Simulation summary

Sn3V10Si3 (space group P-62m) by PBEsol => volume of the conventional unit cell 234.9 Å³, number of formula units Z 1, volume per atom 14.68 Å³